DFT results

## NaBa4SiS4 (I-4, No. 82)
DFT (r2SCAN) results
unit-cell volume (Z = 8): 2537 Å³

## AgIn12Bi6 (R-3, No. 148)
r2SCAN+rVV10 results
unit-cell volume (hexagonal axes, Z = 3): 1653 Å³

## Hf5Ga4Pb (Pmmn, No. 59)
DFT (r2SCAN) results
unit-cell volume: 391.0 Å³
number of formula units Z: 2

## ZrTa2NbN4 (Cmmm, No. 65)
DFT (PBE) results
unit-cell volume: 176.9 Å³
number of atoms in the cell: 16

## C16H18O3 (P21)
r2SCAN+rVV10 results
unit-cell volume (Z = 2): 638.6 Å³
volume per atom: 8.630 Å³

## LaAlSe2 (Pm)
vdW-DF-C09 results
unit-cell volume (4 atoms): 97.16 Å³

## Ca4Zn2N2BiSb (I4/mmm)
PET-OMAD-S (machine-learned potential) results
unit-cell volume (Z = 2): 392.7 Å³

## LaY2Cd3 (P-3m1, No. 164)
PET-MAD-S 1.6 (machine-learned potential) results
unit-cell volume (Z = 1): 164.3 Å³

## Ho3Fe2Ni7 (R-3m, No. 166)
DFT (r2SCAN) results
unit-cell volume (hexagonal axes, Z = 3): 513.7 Å³
volume per atom: 14.27 Å³

## SrNi3O6 (Cm, No. 8)
r2SCAN+rVV10 results
unit-cell volume: 238.6 Å³
number of formula units Z: 2

## rutile tungsten dioxide
DFT (PBEsol) results
unit-cell volume (Z = 2): 65.65 Å³

## Hf2WS4Se2 (Cm, No. 8)
rev-vdW-DF2 results
unit-cell volume (18 atoms): 379.1 Å³
volume per atom: 21.06 Å³

## β-antimony tetroxide
r2SCAN+rVV10 results
unit-cell volume: 303.8 Å³
number of atoms in the cell: 24

## HfSnPtSe6 (P312, No. 149)
BEEF-vdW results
unit-cell volume (9 atoms): 252.9 Å³

## NiPt3Si4 (Pm, No. 6)
DFT (PBEsol) results
unit-cell volume (Z = 1): 113.1 Å³

## HfNbS (P4/nmm, No. 129)
r2SCAN+rVV10 results
unit-cell volume (Z = 2): 107.2 Å³

## RhPd5 (P-3m1, No. 164)
r2SCAN+rVV10 results
unit-cell volume (Z = 1): 87.72 Å³

## Bi2IBr (C2/m, No. 12)
r2SCAN+rVV10 results
unit-cell volume: 584.8 Å³
number of atoms in the cell: 16

## MoWO5 (Fmm2, No. 42)
DFT (PBEsol) results
unit-cell volume: 492.2 Å³
number of formula units Z: 4

## tetragonal zirconia
MACE-MPA-0+D3(BJ) (machine-learned potential) results
unit-cell volume (Z = 2): 69.18 Å³

## VCu (P4/mmm)
PET-OMat-S (machine-learned potential) results
unit-cell volume: 25.24 Å³
number of formula units Z: 1

## LiBaRuF6 (P21/c, No. 14)
DFT (r2SCAN) results
unit-cell volume (Z = 4): 491.4 Å³

## Ni4CuGe (C2/m)
DFT (r2SCAN) results
unit-cell volume: 132.0 Å³
number of atoms in the cell: 12

## BiSbSe2 (P3m1)
PBE+D3(BJ) results
unit-cell volume (Z = 3): 337.2 Å³